DFT results

We ran r2SCAN+rVV10 on Cmcm TaB(010) on P42/nmc HfO2(001) and found that its minimum distance across the interface d_min is 2.00 angstrom and its interface dipole barrier is -0.13 eV.